Simulation summary

Q: What does PBEsol+DMFT give for tetragonal Ba3SrNi2Bi2O12 [P-4m2, #115]?
A: The largest lasting magnetic moment of any d shell in the paramagnetic regime is 0.221 μB, the largest instantaneous d-shell magnetic moment is 1.263 μB and the quasiparticle mass renormalisation is 1.416.

Q: What does r2SCAN shifted to the HSE06 gap give for monoclinic Ba3PoO6 [P2_1/c, #14]?
A: The refractive index along c* at a wavelength of 589 nm is 2.00, the n_b(589 nm) is 2.02 and the n (E ∥ a, λ = 589 nm) is 2.03.

Task: estimate the DFT-r2SCAN result for the (110) facet of A15 Nb3Ga (terminated by half a layer of Ga over Nb).
Answer: tensile surface stress τ averaged over in-plane directions 2.2 N/m

Q: What does PET-OMat-S (machine-learned potential) give for V9Cu [Cmmm]?
A: The bulk modulus K is 164 GPa.

Q: What does r2SCAN+rVV10 give for triclinic C20H34N4O4S2 [P-1, #2]?
A: The average Bader volume of C is 8.3 Å^3, the average Bader volume of H is 5.9 Å^3, the average Bader volume of O is 17.5 Å^3, the average Bader volume of N is 15.4 Å^3 and the average Bader volume of S is 26.2 Å^3.

Q: What does optB86b-vdW give for substitutional In on the Sn site (In_Sn) in cubic MgRhCuSn [F-43m, #216] (25% In-doped) (remark: doubtful)?
A: The electronic density of states near the Fermi level (within about 0.4 eV) is 0.400 states/eV per atom.

Q: What does DFT-r2SCAN give for HfZrB4 [P6/mmm]?
A: The V/N is 10 Å3/atom.

Task: estimate the r2SCAN+rVV10 result for triclinic C14H17N5 [P-1, #2].
Answer: distance to the convex hull 163 meV per atom, cohesive energy 4.82 eV per atom and density ρ 1.39 g/cm^3

Q: What does DFT-r2SCAN give for hexagonal Zr3Ta2Ge3 [P6_3/mcm, #193]?
A: The real part of the dielectric function at 633 nm is 3.8 and the imaginary part of the dielectric function at 633 nm is 24.

Q: What does DFT-PBEsol give for a film with its surfaces parallel to the (110) planes of MgIr4 (approximately 13 Å thick, {210} in cubic notation, with platinum replacing the outermost iridium)?
A: The nearest-neighbor distance averaged over all atoms is 2.627 angstrom, the vertical distance between the top and bottom atoms is 11.70 angstrom and the nearest-neighbour distance from a substitution site to the rest of the slab is 2.571 angstrom.

Q: What does r2SCAN+rVV10 shifted to the HSE06 gap give for orthorhombic BaCa2MnSe4 [Cmcm, #63]?
A: The n (E ∥ a, λ = 589 nm) is 2.44, the n_b(589 nm) is 2.42 and the RI at 589 nm (along c) is 2.41.

Task: estimate the r2SCAN with spin–orbit coupling result for half-Heusler TiPdSn (remark: The undoped crystal's own electrons and holes change the coefficient by 10 μV/K or more up to 10¹⁹ per cm³ at 600 K and up to 10²⁰ at 900 K, and the second set's often at heavier doping and lower temperature too. Those values, of which some even have their sign reversed, hang on the gap, and on giving electrons and holes the same relaxation time. HSE06 gives these bands a gap of 0.71 eV).
Answer: S (undoped, 300 K) -168 μV/K, S (undoped, 600 K) -66 μV/K and S (undoped, 900 K) -19 μV/K

Q: What does r2SCAN+rVV10 give for 2H-VS2 [P63/mmc]?
A: The E_f is -1.0 eV per atom.

Task: estimate the r2SCAN+U result for monoclinic SrCo2GeO6 [P2_1/c, #14].
Answer: E_f -1.8 eV per atom

Task: estimate the DFT-r2SCAN result for fergusonite LaNbO4 [C2/c, #15].
Answer: average phonon frequency of the La atoms 138 cm⁻¹, average phonon frequency of the Nb atoms 260 cm⁻¹ and average phonon frequency of the O atoms 411 cm⁻¹

Task: estimate the r2SCAN with spin–orbit coupling result for holes in AgTaS3 [Cmcm] (remark: The undoped crystal's own electrons and holes change the coefficient by 10 μV/K or more up to 10¹⁹ per cm³ at 300 K, up to 10²⁰ at 600 K and up to 10²⁰ at 900 K, and the second set's often at heavier doping and lower temperature too. Those values hang on the gap, and on giving electrons and holes the same relaxation time. r2SCAN usually makes a gap too narrow. HSE06 gives these bands a gap of 0.41 eV).
Answer: S (300 K, doping 1e+18 cm⁻³) 44 μV/K, S (300 K, doping 1e+19 cm⁻³) 128 μV/K, S (300 K, doping 1e+20 cm⁻³) 79 μV/K and S (300 K, doping 1e+21 cm⁻³) 25 μV/K

Task: estimate the DFT-r2SCAN result for NiAs-type ZrTe.
Answer: unscreened intraband plasma energy 2.79 eV, smallest eigenvalue of the unscreened plasma frequency tensor 2.74 eV, energy of the lowest plasmon mode 17.87 eV, fraction of incident sunlight absorbed by an opaque specimen 46 %, luminous transmittance of a 10 nm thick film 28 % and hyperbolic window width 0.00 eV

Task: estimate the DFT-r2SCAN result for monoclinic AgTiWO6 [C2/c, #15].
Answer: Ag 4d PDOS per atom integrated over occupied states 9.4, occupied Ag 4d band center relative to the valence band maximum -2.73 eV, Ti 3d PDOS per atom integrated over occupied states 1.9, occupied Ti 3d band center relative to the valence band maximum -3.79 eV, W 5d PDOS per atom integrated over occupied states 3.0 and occupied W 5d band center relative to the valence band maximum -4.94 eV

Task: estimate the DFT-r2SCAN result for tetragonal Sc2MoO6 [P4_2/mnm, #136].
Answer: optical permittivity ε_opt 5.66, ionic dielectric constant 46.8, refr. index 2.38, linear birefringence 0.096, reflectance R (hν < E_g) 0.166 and α_el 15.3 Å³ per formula unit

Q: What does DFT-r2SCAN give for Ca3PtO6 [R-3]?
A: The root-mean-square displacement of calcium along the c axis at 298 K is 0.089 angstrom, the Ca RMS displacement ⊥ c at 298 K is 0.079 angstrom, the root-mean-square displacement of platinum along the c axis at 298 K is 0.067 angstrom, the Pt RMS displacement ⊥ c at 298 K is 0.060 angstrom, the root-mean-square displacement of oxygen along the c axis at 298 K is 0.093 angstrom and the O RMS displacement ⊥ c at 298 K is 0.086 angstrom.

Q: What does vdW-DF2 give for AuCd-type MoPt?
A: The E_f is -0.3 eV per atom.

Task: estimate the DFT-r2SCAN result for tetragonal Hf2MnPt9 [P4/mmm, #123].
Answer: magnitude of e²qQ/h at the Mn site 3.61 MHz and highest Mn NQR frequency 1.08 MHz

Task: estimate the r2SCAN+U result for monoclinic Mn3Ga2O8 [C2/m, #12].
Answer: V/N 11 Å3/atom

Q: What does AM05 give for trigonal CsGeO6I [P312, #149]?
A: The E_f is -1.0 eV per atom.